Calculations on ordered Rb$_{0.5}$K$_{0.5}$O (P$\bar{6}$2m) with HSE06 yield a formation energy per atom of -0.97 eV/atom.
With PBEsol, we obtain for BaAg$_{4}$Sb$_{2}$ (Cmmm) a formation energy per atom of -0.32 eV/atom.
With r²SCAN, we obtain for cubic K2PtBr6 (Fm-3m) a formation energy per atom of -1.16 eV/atom. Measurements on it find a formation enthalpy of -1040 kJ/mol (single crystal, 298 K).
Calculations on Al$_{2}$Sn (Fm$\bar{3}$m) with r²SCAN+D3(BJ)-ATM yield a formation energy per atom of 0.40 eV/atom.
With PBEsol, we obtain for Hf$_{2}$TiC$_{2}$N (P$\bar{3}$m1) a formation energy per atom of -1.35 eV/atom.
With r²SCAN+U, we obtain for CaFeMo$_{2}$O$_{8}$ (P2/c) a formation energy per atom of -2.23 eV/atom.
Calculations on Li$_{6}$TlGe (P4/mmm) with r²SCAN yield a formation energy per atom of -0.30 eV/atom.
Calculations on ThSi2-type barium digermanide with PBE yield a formation energy per atom of -0.52 eV/atom.
With HSEsol, we obtain for Ba$_{2}$SiTeS$_{3}$ (P2$_{1}$/m) a formation energy per atom of -1.69 eV/atom.
Calculations on CsNaHfF6 (R3) with HSE06 yield a formation energy per atom of -3.52 eV/atom.
With LDA, we obtain for MgCd$_{2}$Se$_{3}$ (P3m1) a formation energy per atom of -0.77 eV/atom.
Calculations on SrLaMo$_{2}$O$_{6}$ (Imm2) with r²SCAN yield a formation energy per atom of -2.70 eV/atom.
With PBEsol, we obtain for lithium tetrabromoaluminate (P2$_{1}$/m) a formation energy per atom of -1.26 eV/atom.
With PET-OMAD-S (machine-learned potential), we obtain for Sr$_{3}$La (Pm$\bar{3}$m) a formation energy per atom of 0.22 eV/atom.
With HSE06, we obtain for GaAlO$_{3}$ (R$\bar{3}$c) a formation energy per atom of -2.30 eV/atom.
With r²SCAN, we obtain for CaGe(BO$_{3}$)$_{2}$ (P$\bar{3}$1c) a formation energy per atom of -2.59 eV/atom.